Computed values

We ran PBEsol+DMFT at 600 K with a fixed double counting, paramagnetic on VTiAs (No. 139) (double counting: fixed, kelvin: 600) and found that its calculated paramagnetic-phase band gap from dynamical mean-field theory is 0.0 eV, its mass enhancement m*/m from DFT+DMFT is 1.3, its linear specific-heat coefficient γ (DMFT, per f.u.) is 6.7 mJ/(mol K²), its maximum single-axis long-lived local moment of the paramagnetic phase from DMFT is 0.2 Bohr magnetons and its largest DMFT instantaneous local moment m_inst along the spin quantisation axis is 1.81 Bohr magnetons. We ran PBEsol+DMFT at 600 K with a fixed double counting, paramagnetic on C15 Co2Zr (No. 227) (double counting: fixed, kelvin: 600) and found that its calculated paramagnetic-phase band gap from dynamical mean-field theory is 0.0 eV, its mass enhancement m*/m from DFT+DMFT is 1.4, its linear specific-heat coefficient γ (DMFT, per f.u.) is 14.5 mJ/(mol K²), its maximum single-axis long-lived local moment of the paramagnetic phase from DMFT is 0.3 Bohr magnetons and its largest DMFT instantaneous local moment m_inst along the spin quantisation axis is 1.50 Bohr magnetons. We ran PBEsol+DMFT at 600 K with a fixed double counting, paramagnetic on Al3Mn5Ca2 (No. 139) (double counting: fixed, kelvin: 600) and found that its calculated paramagnetic-phase band gap from dynamical mean-field theory is 0.0 eV, its maximum single-axis long-lived local moment of the paramagnetic phase from DMFT is 3.4 Bohr magnetons and its largest DMFT instantaneous local moment m_inst along the spin quantisation axis is 3.55 Bohr magnetons. When MnTbC2 (No. 38) (double counting: fixed, kelvin: 600) is calculated with PBEsol+DMFT at 600 K with a fixed double counting, paramagnetic (remark: 4f levels left out; 4f moments left out), the calculated paramagnetic-phase band gap from dynamical mean-field theory is 0.0 eV, the long-lived local magnetic moment (DMFT) is 1.8 Bohr magnetons and the DMFT instantaneous local magnetic moment is 2.54 Bohr magnetons. When Ni2Co3Th (No. 191) (double counting: fixed, kelvin: 600) is calculated with PBEsol+DMFT at 600 K with a fixed double counting, paramagnetic, the calculated paramagnetic-phase band gap from dynamical mean-field theory is 0.0 eV, the mass enhancement m*/m from DFT+DMFT is 1.9, the linear specific-heat coefficient γ (DMFT, per f.u.) is 59.4 mJ/(mol K²), the maximum single-axis long-lived local moment of the paramagnetic phase from DMFT is 0.6 Bohr magnetons and the largest DMFT instantaneous local moment m_inst along the spin quantisation axis is 1.57 Bohr magnetons. When CrV2P3 (No. 182) (double counting: fixed, kelvin: 600) is calculated with PBEsol+DMFT at 600 K with a fixed double counting, paramagnetic, the calculated paramagnetic-phase band gap from dynamical mean-field theory is 0.0 eV, the mass enhancement m*/m from DFT+DMFT is 1.2, the linear specific-heat coefficient γ (DMFT, per f.u.) is 9.7 mJ/(mol K²), the maximum single-axis long-lived local moment of the paramagnetic phase from DMFT is 0.2 Bohr magnetons and the largest DMFT instantaneous local moment m_inst along the spin quantisation axis is 1.89 Bohr magnetons. When MnThSbN (No. 129) (double counting: following, kelvin: 600) is calculated with PBEsol+DMFT at 600 K, paramagnetic, the calculated paramagnetic-phase band gap from dynamical mean-field theory is 0.7 eV, the maximum single-axis long-lived local moment of the paramagnetic phase from DMFT is 4.6 Bohr magnetons and the largest DMFT instantaneous local moment m_inst along the spin quantisation axis is 4.65 Bohr magnetons. When Mn4KAsSe3 (No. 38) (double counting: following, kelvin: 600) is calculated with PBEsol+DMFT at 600 K, paramagnetic, the calculated paramagnetic-phase band gap from dynamical mean-field theory is 1.9 eV, the maximum single-axis long-lived local moment of the paramagnetic phase from DMFT is 4.7 Bohr magnetons and the largest DMFT instantaneous local moment m_inst along the spin quantisation axis is 4.69 Bohr magnetons. We ran PBEsol+DMFT at 600 K, paramagnetic on ZnCuPd4Ni2 (No. 139) (double counting: following, kelvin: 600) and found that its calculated paramagnetic-phase band gap from dynamical mean-field theory is 0.0 eV, its maximum single-axis long-lived local moment of the paramagnetic phase from DMFT is 0.8 Bohr magnetons and its largest DMFT instantaneous local moment m_inst along the spin quantisation axis is 1.11 Bohr magnetons. When Fe2Co2Sr5O11 (No. 139) (double counting: following, kelvin: 600) is calculated with PBEsol+DMFT at 600 K, paramagnetic, the calculated paramagnetic-phase band gap from dynamical mean-field theory is 1.8 eV, the maximum single-axis long-lived local moment of the paramagnetic phase from DMFT is 4.6 Bohr magnetons and the largest DMFT instantaneous local moment m_inst along the spin quantisation axis is 4.65 Bohr magnetons. We ran PBEsol+DMFT at 600 K with a fixed double counting, paramagnetic on NiNa2Se2 (No. 12) (double counting: fixed, kelvin: 600) and found that its calculated paramagnetic-phase band gap from dynamical mean-field theory is 0.0 eV, its mass enhancement m*/m from DFT+DMFT is 1.6, its linear specific-heat coefficient γ (DMFT, per f.u.) is 11.4 mJ/(mol K²), its maximum single-axis long-lived local moment of the paramagnetic phase from DMFT is 0.4 Bohr magnetons and its largest DMFT instantaneous local moment m_inst along the spin quantisation axis is 1.12 Bohr magnetons. We ran PBEsol+DMFT at 600 K with a fixed double counting, paramagnetic on Be7Mn6 (No. 166) (double counting: fixed, kelvin: 600) and found that its calculated paramagnetic-phase band gap from dynamical mean-field theory is 0.0 eV, its mass enhancement m*/m from DFT+DMFT is 3.3, its linear specific-heat coefficient γ (DMFT, per f.u.) is 77.1 mJ/(mol K²), its long-lived local magnetic moment (DMFT) is 1.7 Bohr magnetons and its DMFT instantaneous local magnetic moment is 2.64 Bohr magnetons.